Crystal & Method & Remark & Seebeck coefficient (300 K) [μV/K] \\
\hline
amorphous Ta$_{40}$Ti$_{36}$Si$_{24}$ & DFT (r2SCAN) & a learned potential made the glass; not converged & -0.9 \\
amorphous Ni66Si34 & DFT (r2SCAN) & a learned potential made the glass; not converged & 2.6 \\
amorphous Ta$_{52}$Mo$_{38}$Ni$_{10}$ & DFT (r2SCAN) & a learned potential made the glass; some cells are partly ordered; not converged & 2.6 \\